Calculated properties

silicon telluride (C2/c, No. 15), scheme: MBD, parts: chains
functional: HSE06+TS
binding energy of chains in HSE06+TS: 168 meV/Å